cubic Ir$_2$CuS$_4$(100) surface, terminated by half a layer of Cu, with 2 S beneath by r²SCAN → work function φ 5.1 eV
tetragonal InLaO(001) surface in P4/nmm, La-terminated, with 2 O beneath by r²SCAN → work function φ 3.4 eV